Simulation summary

Calculations on Ag1 Mg2 Sn1 in P21/m with r2SCAN yield a plasma frequency of 5.24 eV, a rms Fermi velocity of 9.08 ×10⁵ m/s, a resistivity times mean free path of 17.3 ×10⁻¹⁶ Ω m², a lowest plasma frequency of 3.63 eV, a highest plasma frequency of 6.15 eV and a resistivity times mean free path along best axis of 13.7 ×10⁻¹⁶ Ω m².
With r2SCAN, we obtain for Co1 Sc1 Zr1 in Cm a plasma frequency of 1.88 eV, a rms Fermi velocity of 1.81 ×10⁵ m/s, a resistivity times mean free path of 28.8 ×10⁻¹⁶ Ω m², a lowest plasma frequency of 1.34 eV, a highest plasma frequency of 2.47 eV and a resistivity times mean free path along best axis of 17.8 ×10⁻¹⁶ Ω m².
Calculations on Bi2 Sn1 Te3 Y6 in C2/m with r²SCAN+rVV10 yield a plasma frequency of 3.74 eV, a rms Fermi velocity of 7.25 ×10⁵ m/s, a resistivity times mean free path of 26.1 ×10⁻¹⁶ Ω m², a lowest plasma frequency of 3.67 eV, a highest plasma frequency of 3.82 eV and a resistivity times mean free path along best axis of 25.1 ×10⁻¹⁶ Ω m².
With r2SCAN, we obtain for Y2Au2Si3 in Cmcm a plasma frequency of 2.85 eV, a rms Fermi velocity of 4.75 ×10⁵ m/s, a resistivity times mean free path of 31.1 ×10⁻¹⁶ Ω m², a lowest plasma frequency of 2.00 eV, a highest plasma frequency of 3.36 eV and a resistivity times mean free path along best axis of 24.2 ×10⁻¹⁶ Ω m².
With r2SCAN, we obtain for ScPd6As in P4/mmm a plasma frequency of 3.35 eV, a rms Fermi velocity of 4.73 ×10⁵ m/s, a resistivity times mean free path of 23.8 ×10⁻¹⁶ Ω m², a lowest plasma frequency of 3.26 eV, a highest plasma frequency of 3.51 eV and a resistivity times mean free path along best axis of 22.6 ×10⁻¹⁶ Ω m².
With r²SCAN+rVV10, we obtain for Br6 Ir1 Pd1 in C2/m a plasma frequency of 1.02 eV, a rms Fermi velocity of 1.36 ×10⁵ m/s, a resistivity times mean free path of 76.4 ×10⁻¹⁶ Ω m², a lowest plasma frequency of 0.37 eV, a highest plasma frequency of 1.64 eV and a resistivity times mean free path along best axis of 33.9 ×10⁻¹⁶ Ω m².
With r2SCAN, we obtain for C2 N1 Se3 Zr6 in C2/m a plasma frequency of 3.40 eV, a rms Fermi velocity of 3.45 ×10⁵ m/s, a resistivity times mean free path of 16.5 ×10⁻¹⁶ Ω m², a lowest plasma frequency of 1.17 eV, a highest plasma frequency of 4.12 eV and a resistivity times mean free path along best axis of 11.5 ×10⁻¹⁶ Ω m².
Calculations on Ca1 Ga2 La1 in Fm-3m with r2SCAN yield a plasma frequency of 4.96 eV, a rms Fermi velocity of 6.33 ×10⁵ m/s and a resistivity times mean free path of 13.5 ×10⁻¹⁶ Ω m².